DFT results

At the a learned potential, harmonic, on a structure that the potential relaxed and DFT didn't level, NaSi6N4 (Cc) shows a MLIP ratio of the top to the bottom of the first phonon gap (1 if gapless) of 1.09, a zero-point energy from a machine-learned potential of 91.8 meV atom⁻¹ and a vibrational entropy at 298 K from a machine-learning potential of 145 J/(mol K). At the PET-MAD, harmonic, on a structure that the potential relaxed and DFT didn't level, PdAgGa2 (C2/m) shows a MLIP ratio of the top to the bottom of the first phonon gap (1 if gapless) of 1, a zero-point energy from a machine-learned potential of 22.6 meV atom⁻¹ and a vibrational entropy at 298 K from a machine-learning potential of 165.2 J/(mol K). At the PET-MAD, harmonic, on a structure that the potential relaxed and DFT didn't level, Cu4WO5 (Cm) shows a MLIP ratio of the top to the bottom of the first phonon gap (1 if gapless) of 1.21, a zero-point energy from a machine-learned potential of 59.6 meV atom⁻¹ and a vibrational entropy at 298 K from a machine-learning potential of 260 J/(mol K). At the a learned potential, harmonic, on a structure that the potential relaxed and DFT didn't level, Co15Ni2Sn (Cmcm) shows a MLIP ratio of the top to the bottom of the first phonon gap (1 if gapless) of 1, a zero-point energy from a machine-learned potential of 34.9 meV atom⁻¹ and a vibrational entropy at 298 K from a machine-learning potential of 533 J/(mol K). According to a learned potential, harmonic, on a structure that the potential relaxed and DFT didn't, NaBiFeNbO6 (R3, rhombohedral) has a MLIP ratio of the top to the bottom of the first phonon gap (1 if gapless) of 1.02, a zero-point energy from a machine-learned potential of 60.1 meV atom⁻¹ and a vibrational entropy at 298 K from a machine-learning potential of 220 J/(mol K). At the PET-OMat, harmonic, on a structure that the potential relaxed and DFT didn't level, Zr5GaBi (Pm) shows a MLIP ratio of the top to the bottom of the first phonon gap (1 if gapless) of 1.03, a zero-point energy from a machine-learned potential of 26.2 meV atom⁻¹ and a vibrational entropy at 298 K from a machine-learning potential of 259.7 J/(mol K). According to a learned potential, harmonic, on a structure that the potential relaxed and DFT didn't, Y4Al2O (I4/mmm) has a MLIP ratio of the top to the bottom of the first phonon gap (1 if gapless) of 1.57, a zero-point energy from a machine-learned potential of 34.9 meV atom⁻¹ and a vibrational entropy at 298 K from a machine-learning potential of 227.5 J/(mol K). At the PET-MAD, harmonic, on a structure that the potential relaxed and DFT didn't level, Mg3SnP2Se2 (Pmc2_1, orthorhombic) shows a MLIP ratio of the top to the bottom of the first phonon gap (1 if gapless) of 1, a zero-point energy from a machine-learned potential of 38.8 meV atom⁻¹ and a vibrational entropy at 298 K from a machine-learning potential of 242.4 J/(mol K). At the PET-OMat, harmonic, on a structure that the potential relaxed and DFT didn't level, Ca2MoCu (Pmma, orthorhombic) shows a MLIP ratio of the top to the bottom of the first phonon gap (1 if gapless) of 1, a zero-point energy from a machine-learned potential of 24.7 meV atom⁻¹ and a vibrational entropy at 298 K from a machine-learning potential of 154.0 J/(mol K). At the a learned potential, harmonic, on a structure that the potential relaxed and DFT didn't level, Ti3SiO (Cmcm) (element: Si) shows a MLIP ratio of the top to the bottom of the first phonon gap (1 if gapless) of 1.07, a zero-point energy from a machine-learned potential of 57.8 meV atom⁻¹, a vibrational entropy at 298 K from a machine-learning potential of 95.5 J/(mol K), a silicon phonon band centre from a machine-learned interatomic potential of 339 cm^-1 and a 1D u_rms (Si, 298 K, ML potential) of 0.064 Å. At the a learned potential, harmonic, on a structure that the potential relaxed and DFT didn't level, CuTiO3 (P-1) shows a MLIP ratio of the top to the bottom of the first phonon gap (1 if gapless) of 1, a zero-point energy from a machine-learned potential of 70.5 meV atom⁻¹ and a vibrational entropy at 298 K from a machine-learning potential of 87.0 J/(mol K). According to a learned potential, harmonic, on a structure that the potential relaxed and DFT didn't, Al2VO5 (Cmcm, orthorhombic) has a MLIP ratio of the top to the bottom of the first phonon gap (1 if gapless) of 1, a zero-point energy from a machine-learned potential of 86.5 meV atom⁻¹ and a vibrational entropy at 298 K from a machine-learning potential of 104.0 J/(mol K). At the PET-OMat, harmonic, on a structure that the potential relaxed and DFT didn't level, FeNi2Au (Cmcm) shows a MLIP ratio of the top to the bottom of the first phonon gap (1 if gapless) of 1, a zero-point energy from a machine-learned potential of 31.9 meV atom⁻¹ and a vibrational entropy at 298 K from a machine-learning potential of 134.4 J/(mol K). According to a learned potential, harmonic, on a structure that the potential relaxed and DFT didn't, LiCa7Mg15GaO24 (P3m1, trigonal) has a MLIP ratio of the top to the bottom of the first phonon gap (1 if gapless) of 1, a zero-point energy from a machine-learned potential of 67.6 meV atom⁻¹ and a vibrational entropy at 298 K from a machine-learning potential of 763 J/(mol K). At the a learned potential, harmonic, on a structure that the potential relaxed and DFT didn't level, NiSb2O4 (P42/mbc) shows a MLIP ratio of the top to the bottom of the first phonon gap (1 if gapless) of 1.02, a zero-point energy from a machine-learned potential of 61.7 meV atom⁻¹ and a vibrational entropy at 298 K from a machine-learning potential of 160.3 J/(mol K). According to a learned potential, harmonic, on a structure that the potential relaxed and DFT didn't, RuB4 (ruthenium tetraboride) (P4_2/nmc, tetragonal) has a MLIP ratio of the top to the bottom of the first phonon gap (1 if gapless) of 1.21, a zero-point energy from a machine-learned potential of 96.8 meV atom⁻¹ and a vibrational entropy at 298 K from a machine-learning potential of 48.0 J/(mol K).